Simulation summary

nadorite (PbSbO2Cl) by DFT (PBEsol) => highest Gamma-point phonon wavenumber of the calculated cell 558.5 cm-1